Calculated properties

Crystal	Space group	Case	Functional	Remark	Result
MnH2Se2	C2/m	-	r2SCAN+rVV10	-	electric field gradient Vzz at Mn 0.18 ×10²¹ V/m²; Mn-site field-gradient asymmetry parameter 0.10; absolute value of the nuclear quadrupole coupling constant of manganese 1.41 MHz; max. NQR freq. (Mn) 0.423 MHz; electric field gradient Vzz at H 3.23 ×10²¹ V/m²; H-site field-gradient asymmetry parameter 0.00
ZnAl2Te4	I-4	(100) surface, ending in 2 Te over ZnAl2, from the bulk band edges	hybrid DFT (HSE06)	-	E_vac − E_VBM 6.35 eV
Rb2KAsO4	I-42m, #121	-	DFT (r2SCAN)	-	splitting of the top two valence bands 0.12 eV
AgInP2O7	P2_1/c, #14	-	DFT (r2SCAN)	-	formation enthalpy -2.04 eV atom⁻¹
MgZnSi	F-43m, #216	-	hybrid DFT (HSE06)	-	theoretical band gap 0.00 eV
ZrCoGa2	Cmcm, #63	(001) face, 9.5 Å thick	hybrid DFT (HSE06)	doubtful: it includes the strain energy of another functional's geometry	surface energy γ 2.02 J m-2
L21 ScPd2In	-	platinum at the palladium position, 1 in every 16 substituted	hybrid DFT (HSE06)	-	average DOS within approximately ±0.4 eV of the Fermi level 0.397 states/eV per atom
3R-MoSeS	-	vacancy on the sulfur sublattice, under the most favorable growth conditions for the defect	r2SCAN+rVV10 with HSE06 band edges	-	defect formation energy E^f for a mid-gap Fermi level 1.78 eV
In0.5625Al0.1875Ga0.25As/InP, coherently strained to (110)-oriented InP	-	-	HSE06 with spin–orbit coupling	-	CBM of InP relative to In0.5625Al0.1875Ga0.25As 0.140 eV; VBM of In0.5625Al0.1875Ga0.25As relative to InP 0.360 eV; theoretical energy gap of In0.5625Al0.1875Ga0.25As 0.885 eV; theoretical energy gap of InP 1.384 eV
SrS2	I4/mcm, #140	-	DFT (r2SCAN)	-	crystallographic density Dx 3.50 g cm⁻³; cohesive energy (E_coh) 4.19 eV atom⁻¹
NaInOSe	Pmc21	-	DFT (r2SCAN)	-	me* along a 0.23 m_e; electron effective mass along the c axis 0.29 m_e; electron m* (∥ b) 0.31 m_e
BaAlRhO4	P4/nmm, #129	-	DFT (r2SCAN)	-	crystallographic density Dx 6.33 g cm⁻³; ΔE vs. competing phases 160 meV per atom; cohesive energy (E_coh) 5.49 eV atom⁻¹
ScSe2	P-1	sheet, 3 layers	SCAN+rVV10	-	conduction band minimum below the vacuum level 4.70 eV
TaNbVO6	Cm, #8	-	DFT-PBEsol	-	formation enthalpy -2.52 eV atom⁻¹
Ti6RhAu	Pm-3, #200	-	DFT (r2SCAN)	-	formation enthalpy -0.41 eV atom⁻¹
BaTiGe2O7	C2, #5	-	DFT (r2SCAN)	-	4p-projected electron count per Ge site in the occupied bands 1.0; band center ε_4p − E_VBM of occupied Ge states -4.07 eV; 2p-projected electron count per O site in the occupied bands 5.0; band center ε_2p − E_VBM of occupied O states -2.29 eV